First-principles data

formula	symmetry	theory	coefficient of the T-linear term in the electronic heat capacity [mJ/(mol K²)]
CoCu2In3	P-3m1	PBEsol+DMFT	6.240